Simulation summary

(0 0 1) scheelite-type VYO4 surface (space group I4_1/a, #88)
functional: r²SCAN
surface ionization energy: 7.56 eV